DFT results

Within r2SCAN with HSE06 band edges, O vacancy in K2Pb(OH)6 (space group R-3) (in equilibrium with the phases into which the crystal would decompose) (remark: further charges may be stable) is found to have a defect formation energy E^f for a mid-gap Fermi level of 0.77 eV.